Calculated properties

Task: estimate the HSE12s result for the Y-Ga compound YGa (Cmcm, no. 63).
Answer: volume of the unit cell (Z = 4) 193.7 Å³

Q: What does r2SCAN+D4 give for Si2H6S (P4_2nm, no. 102)?
A: The volume of the unit cell is 278.5 Å³, the number of atoms in the cell is 18 and the volume per atom is 15.47 Å³.

Q: What does PET-MAD-S 1.6 (machine-learned potential) give for the Ta-Rh compound TaRh (Cmmm, no. 65)?
A: The volume of the unit cell is 125.4 Å³, the number of atoms in the cell is 8 and the volume per atom is 15.68 Å³.

Q: What does r2SCAN give for Hf2Al3 (P4/m)?
A: The volume of the unit cell is 180.0 Å³ and the number of formula units Z is 2.

Q: What does vdW-DF3-opt1 give for BaAgSeF (P4/nmm, no. 129)?
A: The volume of the unit cell (Z = 2) is 173.1 Å³.

Task: estimate the r2SCAN result for Ba2SrAu2Al2O5 (P1).
Answer: volume of the unit cell (Z = 2) 457.4 Å³

Task: estimate the r2SCAN+rVV10 result for GaSnO(BO3) (Pnma).
Answer: volume of the unit cell (Z = 4) 333.2 Å³ and volume per atom 11.90 Å³

Task: estimate the r2SCAN result for In4Ga2NSb5 (P3m1, no. 156).
Answer: volume of the unit cell 355.9 Å³, number of formula units Z 1 and volume per atom 29.66 Å³

Q: What does HSE06 give for Hg2SiTe4 (I-42m, no. 121)?
A: The volume of the unit cell is 485.2 Å³, the number of formula units Z is 2 and the volume per atom is 34.65 Å³.

Q: What does PBEsol give for Cs3ZnBr5 (I4/mcm)?
A: The volume of the unit cell (36 atoms) is 1366 Å³ and the volume per atom is 37.94 Å³.

Task: estimate the HSE06 result for YInO3 (Pnma).
Answer: volume of the unit cell (Z = 4) 257.6 Å³

Task: estimate the PET-MAD-S 1.6 (machine-learned potential) result for the Ag-Cu-Sn compound AgCu2Sn (P3m1, no. 156).
Answer: volume of the unit cell 189.6 Å³ and number of formula units Z 3